compound & symmetry & case & functional & remark & result \\
\hline
AuAl with Pb on 5 of 12 Al sites & - & - & DFT (r2SCAN) & it fails the test of stability & volume change relative to the constituent elements 3.88 %; formation enthalpy -0.2239 eV/atom; energy relative to competing phases 0.0528 eV/atom \\
Zr$_{5}$Ru$_{4}$Rh & P4/mmm & - & DFT (r2SCAN) & - & energy above the convex hull 16 meV per atom; cohesive energy per atom 6.64 eV atom⁻¹; total DOS at the Fermi energy 0.37 per eV per atom; bare Sommerfeld coefficient 8.6 mJ/(mol K²); mass per unit volume 9.21 g/cm³ \\
NiCu$_{5}$Zn$_{6}$ & Immm & - & DFT (r2SCAN) & - & energy above the convex hull 5 meV per atom; cohesive energy per atom 2.88 eV atom⁻¹; total DOS at the Fermi energy 0.27 per eV per atom; bare Sommerfeld coefficient 7.8 mJ/(mol K²); mass per unit volume 8.65 g/cm³ \\
V2NSb & P63/mmc & on the lattice of V2NAs & PBEsol+DMFT & - & Sommerfeld coefficient γ 12.004 mJ/(mol K²) \\
Y4Ni2Ag & Cc & - & DFT (r2SCAN) & - & energy above the convex hull 82 meV per atom; cohesive energy per atom 4.33 eV atom⁻¹; total DOS at the Fermi energy 0.91 per eV per atom; bare Sommerfeld coefficient 14.98 mJ/(mol K²); mass per unit volume 5.92 g/cm³ \\
ScMg$_{2}$In & P4/mmm & - & DFT (r2SCAN) & - & energy above the convex hull 0.0 meV per atom; cohesive energy per atom 2.76 eV atom⁻¹; total DOS at the Fermi energy 0.52 per eV per atom; bare Sommerfeld coefficient 4.92 mJ/(mol K²); mass per unit volume 3.94 g/cm³ \\
NbV$_{2}$Sb & P4$_{2}$/mmc & - & DFT (r2SCAN) & - & energy above the convex hull 72 meV per atom; cohesive energy per atom 4.81 eV atom⁻¹; total DOS at the Fermi energy 0.34 per eV per atom; bare Sommerfeld coefficient 3.20 mJ/(mol K²); mass per unit volume 8.09 g/cm³; ΔE$_{f}$ with SOC -0.233 eV atom⁻¹ \\
melt-quenched amorphous Ge$_{0.06}$Te$_{0.45}$Se$_{0.49}$ & - & - & r2SCAN+rVV10 & a learned potential made the glass & vibrational contribution to the entropy at room temperature 5.69 k_B per atom; zero point energy E$_{ZP}$ 20.9 meV per atom \\
HfNb$_{4}$N$_{5}$(100) surface & I4/m & 3.5 Å film & PBEsol+DMFT & - & Sommerfeld coefficient γ 7.62 mJ/(mol K²) \\
cubic KY$_{3}$F$_{10}$ & - & - & DFT (r2SCAN) & - & vibrational contribution to the entropy at 50 K 24 J/(mol K); vibrational contribution to the entropy at 100 K 94 J/(mol K); vibrational contribution to the entropy at 200 K 238 J/(mol K); vibrational contribution to the entropy at 298 K 351 J/(mol K); vibrational contribution to the entropy at 600 K 578 J/(mol K); vibrational contribution to the entropy at 1000 K 752 J/(mol K) \\
C$_{6}$H$_{4}$KN$_{3}$O$_{3}$S & P2$_{1}$2$_{1}$2$_{1}$ & - & r2SCAN+rVV10 & - & Cv (T = 50 K) 52 J/(mol K); Cv (T = 100 K) 101 J/(mol K); Cv (T = 200 K) 162 J/(mol K); Cv (T = 298 K) 212 J/(mol K); Cv (T = 600 K) 315 J/(mol K); Cv (T = 1000 K) 376 J/(mol K) \\
Ag$_{4}$SbTe & P4/mmm & - & DFT (r2SCAN) & - & energy above the convex hull 83 meV per atom; cohesive energy per atom 2.68 eV atom⁻¹; total DOS at the Fermi energy 0.20 per eV per atom; bare Sommerfeld coefficient 2.82 mJ/(mol K²); mass per unit volume 7.91 g/cm³; ΔE$_{f}$ with SOC 0.036 eV atom⁻¹ \\
ordered Mo$_{0.5}$W$_{1.5}$CrPdN & Fmmm & - & PBEsol+DMFT & - & Sommerfeld coefficient γ 15.855 mJ/(mol K²) \\
Sc$_{2}$Nb$_{3}$Si$_{4}$ & Pnma & - & DFT (r2SCAN) & - & energy above the convex hull 0.0 meV per atom; cohesive energy per atom 5.98 eV atom⁻¹; total DOS at the Fermi energy 0.33 per eV per atom; bare Sommerfeld coefficient 6.93 mJ/(mol K²); mass per unit volume 5.28 g/cm³ \\
Zr6AlSb2 & P-62m & - & DFT (r2SCAN) & - & energy above the convex hull 0.0 meV per atom; cohesive energy per atom 5.43 eV atom⁻¹; total DOS at the Fermi energy 0.30 per eV per atom; bare Sommerfeld coefficient 6.39 mJ/(mol K²); mass per unit volume 6.77 g/cm³; ΔE$_{f}$ with SOC -0.674 eV atom⁻¹ \\
Hf4FeNi & I422 & - & DFT (r2SCAN) & - & energy above the convex hull 70 meV per atom; cohesive energy per atom 5.96 eV atom⁻¹; total DOS at the Fermi energy 0.96 per eV per atom; bare Sommerfeld coefficient 13.56 mJ/(mol K²); mass per unit volume 12.71 g/cm³; ΔE$_{f}$ with SOC -0.169 eV atom⁻¹ \\
Mn$_{3}$Pd$_{9}$Ga$_{3}$Al & P4/mmm & - & r2SCAN, harmonic & - & first phonon band gap edge ratio from r2SCAN (upper/lower, 1 when there is no gap) 1.09; r2SCAN-calculated energy of zero-point motion 28.1 meV per atom; lattice vibrational entropy (r2SCAN, T = 298 K) 571 J/(mol K) \\
Zr$_{6}$PtGe$_{2}$ & P$\bar{6}$2m & - & DFT (r2SCAN) & - & energy above the convex hull 49 meV per atom; cohesive energy per atom 6.05 eV atom⁻¹; total DOS at the Fermi energy 0.88 per eV per atom; bare Sommerfeld coefficient 18.72 mJ/(mol K²); mass per unit volume 8.03 g/cm³; ΔE$_{f}$ with SOC -0.768 eV atom⁻¹ \\
Ca$_{2}$Pt$_{4}$CuAl$_{3}$ & P$\bar{4}$m2 & - & DFT (r2SCAN) & - & energy above the convex hull 35 meV per atom; cohesive energy per atom 5.13 eV atom⁻¹; total DOS at the Fermi energy 0.36 per eV per atom; bare Sommerfeld coefficient 8.4 mJ/(mol K²); mass per unit volume 9.19 g/cm³; ΔE$_{f}$ with SOC -0.949 eV atom⁻¹ \\
ordered Hf$_{0.5}$Zr$_{0.5}$AuGa & P$\bar{6}$m2 & - & DFT (r2SCAN) & - & energy above the convex hull 24 meV per atom; cohesive energy per atom 4.71 eV atom⁻¹; total DOS at the Fermi energy 0.30 per eV per atom; bare Sommerfeld coefficient 2.13 mJ/(mol K²); mass per unit volume 12.16 g/cm³; ΔE$_{f}$ with SOC -0.648 eV atom⁻¹ \\
Y2Pt3CuSi4 & P-4m2 & - & DFT (r2SCAN) & - & energy above the convex hull 0.0 meV per atom; cohesive energy per atom 5.84 eV atom⁻¹; total DOS at the Fermi energy 0.34 per eV per atom; bare Sommerfeld coefficient 8.1 mJ/(mol K²); mass per unit volume 9.24 g/cm³; ΔE$_{f}$ with SOC -1.046 eV atom⁻¹ \\
CrAu12Zn3 & P4/mmm & - & DFT (r2SCAN) & - & energy above the convex hull 31 meV per atom; cohesive energy per atom 3.16 eV atom⁻¹; total DOS at the Fermi energy 0.32 per eV per atom; bare Sommerfeld coefficient 11.8 mJ/(mol K²); mass per unit volume 16.17 g/cm³; ΔE$_{f}$ with SOC -0.113 eV atom⁻¹ \\
AgAl$_{7}$ & Fmmm & - & DFT (r2SCAN) & - & energy above the convex hull 43 meV per atom; cohesive energy per atom 3.47 eV atom⁻¹; total DOS at the Fermi energy 0.36 per eV per atom; bare Sommerfeld coefficient 6.80 mJ/(mol K²); mass per unit volume 3.80 g/cm³ \\
ReB2-type RuB$_{2}$(10$\bar{1}$0) surface & - & 10.0 Å film & PBEsol+DMFT & - & Sommerfeld coefficient γ 2.268 mJ/(mol K²) \\